Calculated properties

According to r2SCAN, hexagonal Ti2CrB6 in P6/mmm, No. 191 has a conventional cell volume (Z = 1) of 74.52 Å³.

At the r2SCAN level, hexagonal Sn2TaNbSe4 in P-6m2, No. 187 shows a conventional cell volume of 189.4 Å³ and a number of formula units Z of 1.

At the HSE06 level, cubic sodium auride in Fm-3m, No. 225 shows a conventional cell volume (8 atoms) of 220.3 Å³.

According to PET-MAD-S 1.6 (machine-learned potential), tetragonal Sr3MgSe4 in P4/mmm, No. 123 has a conventional cell volume (Z = 1) of 228.4 Å³.